First-principles data

| Crystal | Symmetry | Functional | Result |
|---|---|---|---|
| yttrium tungsten oxide YWO4 | Cmmm, no. 65 | r²SCAN+U | K/G 2.37; vl 6.54 km s⁻¹; shear wave velocity 3.40 km s⁻¹; average sound speed v_avg 3.80 km s⁻¹; Debye temperature TD 481 K; theoretical minimum κL 1.3 W/(m·K) |
| DyHg intermetallic | Pm-3m, no. 221 | r2SCAN | elastic stiffness constant C11 102 GPa; elastic stiffness constant C12 62.9 GPa; elastic stiffness constant C44 39.0 GPa |